Simulation summary

Formula, Theory, "Unit-cell volume (hexagonal axes, 12 atoms) [Å³]"
O3-lithium titanium disulfide, DFT-PBEsol, 183.8